Computed values

When Rb4I3Cl (space group Pm-3m) is calculated with PBEsol, the unit-cell volume is 367.0 Å³ and the number of atoms in the cell is 8.

We ran PBEsol on HfZrSe4 (space group R-3m) and found that its unit-cell volume (hexagonal axes) is 379.0 Å³, its number of formula units Z is 3 and its volume per atom is 21.06 Å³.

When Ca3MgF8 (space group Cmmm) is calculated with PBE, the unit-cell volume is 313.6 Å³ and the number of formula units Z is 2.

We ran revPBE+D3 on Mg2SiGeO6 (space group R3) and found that its unit-cell volume (hexagonal axes) is 285.3 Å³ and its number of formula units Z is 3.

We ran r²SCAN on chalcopyrite MgSiP2 (space group I-42d) and found that its unit-cell volume is 332.4 Å³ and its number of formula units Z is 4.

We ran PBEsol on TiWAl2 (space group P4/mmm) and found that its unit-cell volume (4 atoms) is 61.53 Å³.

When Ag2HgGeF8 (space group P2/m) is calculated with r²SCAN+D4, the unit-cell volume (Z = 1) is 181.0 Å³.

We ran r²SCAN on ZrP2S6 (space group R3) and found that its unit-cell volume (hexagonal axes) is 679.3 Å³ and its number of formula units Z is 3.

When CaPt3O6 (space group Cmmm) is calculated with MACE-MPA-0 (machine-learned potential), the unit-cell volume (Z = 2) is 245.8 Å³.

When Tl2CO (space group P3m1) is calculated with PBE, the unit-cell volume is 76.87 Å³ and the number of formula units Z is 1.

We ran PET-OMAD-S (machine-learned potential) on GaAl3As3Sb (space group Cm) and found that its unit-cell volume is 387.8 Å³ and its number of formula units Z is 2.

We ran HSE06 on Mg3Zn2O5 (space group R-3m) and found that its unit-cell volume (hexagonal axes) is 284.1 Å³ and its number of formula units Z is 3.

We ran PET-OMat-S (machine-learned potential) on Ti2Mo2CN3 (space group Imm2) and found that its unit-cell volume (Z = 2) is 159.5 Å³.

We ran r²SCAN on Al2ReN4 (space group I-4) and found that its unit-cell volume (Z = 2) is 180.3 Å³.

We ran SevenNet-0 (machine-learned potential) on NaH6PO6 (space group P212121) and found that its unit-cell volume (56 atoms) is 556.5 Å³.

We ran r²SCAN, at 300 K with vibrations on K2Mg(CO3)2 (space group R-3m) and found that its unit-cell volume (hexagonal axes, 33 atoms) is 405.2 Å³.